crystal & symmetry & case & theory & remark & result & measured \\
\hline
Bi$_{2}$Sr$_{2}$O$_{7}$ & Imma & point defect Cr$_{Bi}$, Wyckoff site 4b, x = 0, y = 0, z = 0.5 & HSE06 hybrid DFT & further charges may be stable & trap level E$_{t}$ − E$_{v}$ (+1/0) 0.84 eV; trap depth E$_{c}$ − E$_{t}$ (+1/0) 0.83 eV & - \\
NdB3O6 & C2/c & C on O's site, site 8f at 0.1 0.31 0.99 & r²SCAN with HSE06 band edges & further charges may be stable; 4f levels left out & trap level E$_{t}$ − E$_{v}$ (0/-1) 3.13 eV; trap depth E$_{c}$ − E$_{t}$ (0/-1) 4.25 eV; trap level E$_{t}$ − E$_{v}$ (-1/-2) 4.09 eV; trap depth E$_{c}$ − E$_{t}$ (-1/-2) 3.29 eV & - \\
orthorhombic barium plutonate & - & - & r²SCAN+rVV10 & - & D$_{calc}$ 8.57 g/cm^3; signed distance to the hull of all other phases (positive above) -25 meV/atom; cohesive energy per atom 6.28 eV per atom & BaPuO3 (cubic, Pm-3m): density = 8.52 g/cm³ \\
Fe$_{4}$SrBaO$_{8}$ & P-31m & - & PBEsol+U & - & position of the strongest infrared absorption band 596 cm^-1; intensity of the strongest infrared line 3520 km/mol; total integrated IR intensity 8235 km/mol; highest polar LO phonon frequency 817 cm^-1 & - \\
TiBeLa$_{3}$Te$_{3}$S$_{4}$ & P6$_{3}$ & - & r2SCAN meta-GGA & - & volume 25.9 Å^3/atom & - \\
SnZnLi$_{2}$SeTe$_{3}$ & Cm & - & r2SCAN meta-GGA & without LO-TO splitting & top zone-centre optical mode 351 cm^-1 & - \\
NbTa$_{2}$AsN$_{2}$ & Amm2 & - & r2SCAN meta-GGA & - & lowest optical-branch frequency at the BZ center (negative for an imaginary mode) 155.7 cm^-1 & - \\
Cr$_{3}$Fe$_{3}$Li$_{4}$Sb$_{2}$O$_{16}$ & Cm & - & r²SCAN+U & - & D$_{calc}$ 4.90 g/cm^3; signed distance to the hull of all other phases (positive above) 8 meV/atom & - \\
Ba$_{2}$CaWO$_{6}$(110) [I4/m]/Si(100) [Fd-3m] & - & - & r²SCAN+rVV10 & - & smallest cross-interface atomic separation 1.68 Å; interface dipole Δ -3.09 eV & - \\
LiLaMg2Ge2 & P-3m1 & - & r2SCAN meta-GGA & - & L* (CIELAB colour) 75; CIELAB a* -1; CIELAB b* (+ yellow, − blue) 2; CIELAB chroma 2 & - \\
SrY4In5 & P4/mmm & (110) surface, 5.3 Å film & HISS & doubtful & near-Fermi-level density of states (DOS, window half-width ≈ 0.2 eV) 0.499 states/eV per atom & - \\
Na4CeO4 & C2/m & - & r2SCAN meta-GGA & - & electron DOS effective mass 20 m₀; CB effective density of states at 300 K 2.3e+21 cm⁻³; energy offset of the second conduction band from the first 0.16 eV; hole eff. mass 5.8 m₀; density of states effective mass of holes 11 m₀; effective density of states for holes at T = 300 K 9.2e+20 cm⁻³ & - \\